Q: What does DFT (r2SCAN) give for FeHf3Te2Zr3 [P-62m]?
A: The energy above hull (E_hull) is 5 meV/atom, the cohesive energy per atom is 5.56 eV/atom, the density of states at the Fermi level is 0.57 per eV per atom, the γ_band is 12.06 mJ/(mol K²), the mass per unit volume is 9.88 g/cc and the formation enthalpy with spin-orbit coupling is -0.520 eV/atom.

Q: What does DFT (r2SCAN) give for Cd3HgTe4 [I-42m]?
A: The lowest optical-branch frequency at the BZ center (negative for an imaginary mode) is 27.82 1/cm, the directionally averaged linear coefficient of thermal expansion (CTE) at 300 K is 5.756 ×10⁻⁶ K⁻¹, the overall Grueneisen parameter (T = 300 K) is 0.609, the heat capacity at 300 K under constant pressure is 195.92 J/(mol K) and the S(298.15 K) is 395.28 J/(mol K).

Task: estimate the DFT (r2SCAN) result for CoIr2Se6 [Pnnm].
Answer: energy above hull (E_hull) 83 meV/atom, cohesive energy per atom 4.10 eV/atom, density of states at the Fermi level 0.50 per eV per atom, γ_band 10.53 mJ/(mol K²), mass per unit volume 8.93 g/cc and formation enthalpy with spin-orbit coupling -0.306 eV/atom

Q: What does DFT (r2SCAN) give for Co2RuSc8 [C2/m]?
A: The energy above hull (E_hull) is 39 meV/atom, the cohesive energy per atom is 4.57 eV/atom, the density of states at the Fermi level is 1.05 per eV per atom, the γ_band is 27.3 mJ/(mol K²) and the mass per unit volume is 4.50 g/cc.

Task: estimate the r²SCAN+U result for Eu2MnSbO7 [Imma].
Answer: energy above hull (E_hull) 0.0 meV/atom, density of states at the Fermi level 0.48 per eV per atom, γ_band 12.4 mJ/(mol K²), mass per unit volume 7.13 g/cc and formation enthalpy with spin-orbit coupling -2.591 eV/atom

Task: estimate the PBEsol+DMFT result for MoSeTe [P-3m1] (on the lattice of ZrSeTe).
Answer: γ 8.226 mJ/(mol K²)

Q: What does r²SCAN+rVV10 give for SSe3Sr4 [R-3m]?
A: The phonon entropy Sph(50 K) is 35.2 J/(mol K), the phonon entropy Sph(100 K) is 114.4 J/(mol K), the phonon entropy Sph(200 K) is 232.0 J/(mol K), the phonon entropy Sph(298 K) is 307.2 J/(mol K), the phonon entropy Sph(600 K) is 444.0 J/(mol K) and the phonon entropy Sph(1000 K) is 545.6 J/(mol K).

Task: estimate the PBEsol+DMFT result for SnTi2 [I4/mmm].
Answer: γ 9.672 mJ/(mol K²)

Task: estimate the DFT (r2SCAN) result for Mn2Ni3Rh3 [Pmmm].
Answer: energy above hull (E_hull) 37 meV/atom, cohesive energy per atom 4.77 eV/atom, density of states at the Fermi level 0.85 per eV per atom, γ_band 16.08 mJ/(mol K²) and mass per unit volume 9.82 g/cc

Task: estimate the DFT (r2SCAN) result for Ba2In6Sn [P-3m1].
Answer: energy above hull (E_hull) 73 meV/atom, cohesive energy per atom 2.88 eV/atom, density of states at the Fermi level 0.41 per eV per atom, γ_band 8.64 mJ/(mol K²), mass per unit volume 6.61 g/cc and formation enthalpy with spin-orbit coupling -0.474 eV/atom

Task: estimate the DFT (r2SCAN) result for In3MnPd4 [P4/mmm].
Answer: energy above hull (E_hull) 7 meV/atom, cohesive energy per atom 3.91 eV/atom, density of states at the Fermi level 0.38 per eV per atom, γ_band 7.04 mJ/(mol K²) and mass per unit volume 10.17 g/cc

Task: estimate the PBEsol+DMFT result for Ir2NiO6 [P4_2/mnm].
Answer: γ 23.175 mJ/(mol K²)

Q: What does r²SCAN+U give for InO4W [Cmmm]?
A: The Cv(50 K) is 16.8 J/(mol K), the Cv(100 K) is 46.8 J/(mol K), the Cv(200 K) is 89.4 J/(mol K), the Cv(298 K) is 112.8 J/(mol K), the Cv(600 K) is 138.0 J/(mol K) and the Cv(1000 K) is 145.2 J/(mol K).

Task: estimate the DFT (r2SCAN) result for BaLa2Ag2In2 [R-3m].
Answer: energy above hull (E_hull) 87 meV/atom, cohesive energy per atom 3.33 eV/atom, density of states at the Fermi level 0.68 per eV per atom, γ_band 11.13 mJ/(mol K²) and mass per unit volume 6.52 g/cc

Task: estimate the PBEsol+DMFT result for the Co6TaTi5 (010) surface [Cmmm] (12.5 Å thick layer).
Answer: γ 57.14 mJ/(mol K²)

Q: What does DFT (r2SCAN) give for Cu5PtZn6 [Cmmm]?
A: The energy above hull (E_hull) is 17 meV/atom, the cohesive energy per atom is 3.02 eV/atom, the density of states at the Fermi level is 0.26 per eV per atom, the γ_band is 7.4 mJ/(mol K²), the mass per unit volume is 9.78 g/cc and the formation enthalpy with spin-orbit coupling is -0.187 eV/atom.

Q: What does r²SCAN+U give for AlCrV2O6 [R3]?
A: The phonon entropy Sph(50 K) is 3 J/(mol K), the phonon entropy Sph(100 K) is 19 J/(mol K), the phonon entropy Sph(200 K) is 78 J/(mol K), the phonon entropy Sph(298 K) is 140 J/(mol K), the phonon entropy Sph(600 K) is 284 J/(mol K) and the phonon entropy Sph(1000 K) is 405 J/(mol K).

Q: What does DFT (r2SCAN) give for AlCu2SiY [I4mm]?
A: The energy above hull (E_hull) is 53 meV/atom, the cohesive energy per atom is 4.56 eV/atom, the density of states at the Fermi level is 0.30 per eV per atom, the γ_band is 3.55 mJ/(mol K²) and the mass per unit volume is 5.49 g/cc.

Task: estimate the r²SCAN+rVV10 result for BaPtAuSb2 [P21/m].
Answer: energy above hull (E_hull) 4 meV/atom, cohesive energy per atom 4.38 eV/atom, density of states at the Fermi level 0.31 per eV per atom, γ_band 3.65 mJ/(mol K²), mass per unit volume 10.29 g/cc and formation enthalpy with spin-orbit coupling -0.821 eV/atom

Task: estimate the DFT (r2SCAN) result for C2Cr4GeSn [P-6m2].
Answer: energy above hull (E_hull) 22 meV/atom, cohesive energy per atom 4.54 eV/atom, density of states at the Fermi level 0.49 per eV per atom, γ_band 9.20 mJ/(mol K²), mass per unit volume 6.85 g/cc and formation enthalpy with spin-orbit coupling -0.004 eV/atom

Q: What does DFT (r2SCAN) give for CuY2Zn2 [C2/m]?
A: The energy above hull (E_hull) is 28 meV/atom, the cohesive energy per atom is 3.36 eV/atom, the density of states at the Fermi level is 0.71 per eV per atom, the γ_band is 8.35 mJ/(mol K²) and the mass per unit volume is 6.02 g/cc.

Q: What does DFT (r2SCAN) give for C5Fe3La4 [C2/m]?
A: The energy above hull (E_hull) is 67 meV/atom, the cohesive energy per atom is 5.82 eV/atom, the density of states at the Fermi level is 0.52 per eV per atom, the γ_band is 14.6 mJ/(mol K²) and the mass per unit volume is 6.18 g/cc.

Task: estimate the r²SCAN+rVV10 result for BaGaOSr2 [P4/mmm].
Answer: energy above hull (E_hull) 61 meV/atom, cohesive energy per atom 3.77 eV/atom, density of states at the Fermi level 0.41 per eV per atom, γ_band 4.85 mJ/(mol K²) and mass per unit volume 4.69 g/cc

Q: What does r²SCAN+rVV10 give for HSi [P-3m1]?
A: The Cv(50 K) is 5.6 J/(mol K), the Cv(100 K) is 11.0 J/(mol K), the Cv(200 K) is 21.2 J/(mol K), the Cv(298 K) is 28.8 J/(mol K), the Cv(600 K) is 38.6 J/(mol K) and the Cv(1000 K) is 43.8 J/(mol K).